DyCrO₄ (dysprosium chromate) [I4₁22]
functional: r²SCAN+U
vibrational entropy (50 K): 7.8 J/(mol K)
vibrational entropy (100 K): 31.8 J/(mol K)
vibrational entropy (200 K): 82.2 J/(mol K)
vibrational entropy (298 K): 123.6 J/(mol K)
vibrational entropy (600 K): 211.8 J/(mol K)
vibrational entropy (1000 K): 283.8 J/(mol K)

MnThSe₃ [Cmcm]
functional: DFT (r2SCAN)
vibrational entropy (50 K): 28.5 J/(mol K)
vibrational entropy (100 K): 80.0 J/(mol K)
vibrational entropy (200 K): 154.0 J/(mol K)
vibrational entropy (298 K): 201.0 J/(mol K)
vibrational entropy (600 K): 286.5 J/(mol K)
vibrational entropy (1000 K): 350.0 J/(mol K)

CaLaNS [R3m]
functional: DFT (r2SCAN)
vibrational entropy (50 K): 8.4 J/(mol K)
vibrational entropy (100 K): 32.4 J/(mol K)
vibrational entropy (200 K): 79.2 J/(mol K)
vibrational entropy (298 K): 113.2 J/(mol K)
vibrational entropy (600 K): 179.2 J/(mol K)
vibrational entropy (1000 K): 229.2 J/(mol K)

Fr₂LiCeBr₆ [Fm3̄m]
functional: r²SCAN+U
vibrational entropy (50 K): 147 J/(mol K)
vibrational entropy (100 K): 278 J/(mol K)
vibrational entropy (200 K): 437 J/(mol K)
vibrational entropy (298 K): 533 J/(mol K)
vibrational entropy (600 K): 706 J/(mol K)
vibrational entropy (1000 K): 833 J/(mol K)

Heusler ScNi2Sn [Fm-3m]
functional: DFT (r2SCAN)
vibrational entropy (50 K): 14.0 J/(mol K)
vibrational entropy (100 K): 48.4 J/(mol K)
vibrational entropy (200 K): 103.6 J/(mol K)
vibrational entropy (298 K): 140.4 J/(mol K)
vibrational entropy (600 K): 208.0 J/(mol K)
vibrational entropy (1000 K): 258.8 J/(mol K)

MgHgTe₂ [I4̄2d]
functional: r²SCAN+rVV10
vibrational entropy (50 K): 44.8 J/(mol K)
vibrational entropy (100 K): 88.0 J/(mol K)
vibrational entropy (200 K): 146.4 J/(mol K)
vibrational entropy (298 K): 184.0 J/(mol K)
vibrational entropy (600 K): 252.4 J/(mol K)
vibrational entropy (1000 K): 302.8 J/(mol K)

quartz-type germania (GeO2)
functional: DFT (r2SCAN)
vibrational entropy (50 K): 4.8 J/(mol K)
vibrational entropy (100 K): 15.9 J/(mol K)
vibrational entropy (200 K): 37.8 J/(mol K)
vibrational entropy (298 K): 56.7 J/(mol K)
vibrational entropy (600 K): 98.7 J/(mol K)
vibrational entropy (1000 K): 134.1 J/(mol K)
measured: standard entropy 55.27 J/(mol K) (trigonal, C8 type, 298 K)

LiInF4 [Pbcn]
functional: DFT (r2SCAN)
vibrational entropy (50 K): 9.0 J/(mol K)
vibrational entropy (100 K): 34.8 J/(mol K)
vibrational entropy (200 K): 90.6 J/(mol K)
vibrational entropy (298 K): 136.8 J/(mol K)
vibrational entropy (600 K): 231.6 J/(mol K)
vibrational entropy (1000 K): 305.4 J/(mol K)